Computed values

Formula & Symmetry & Case & Method & Remark & Result \\
\hline
GaWMoO6 & Pc & - & r2SCAN+U and HSE06 & signs depend on the cell's orientation & piezoelectric strain coefficient (d31) 0.3 pC/N; piezoelectric strain coefficient (d32) 0.5 pC/N; piezoelectric strain coefficient (d33) -0.6 pC/N; piezoelectric strain coefficient (d35) -1.5 pC/N \\
tetragonal SrPbSe2 & P4/mmm & - & RPA@r2SCAN & - & formation energy -1.51 eV per atom \\
LaSc2TlN & P4/mmm & (110) surface & r²SCAN & - & work function 3.34 eV \\
monoclinic Ga2AsSb & Cm & uniaxially strained by -1.5% along [100] & r²SCAN & - & volume 25.4 Å³ per atom \\
rhombohedral Au4B & R-3m & - & PET-OMAD-S (machine-learned potential) & - & volume 15.7 Å³ per atom \\
monoclinic GeO2 & P21/c & - & r²SCAN & - & mean Bader basin volume (Ge) 6.0 Å³; mean Bader basin volume (O) 10.8 Å³ \\
trigonal HfAl4C4 & P-3m1 & - & r²SCAN & - & net magnetic moment 0.00 μB per atom \\
monoclinic Sm2MgTiO6 & P21/c & - & r2SCAN+U & 4f levels left out & calculated band gap 3.92 eV \\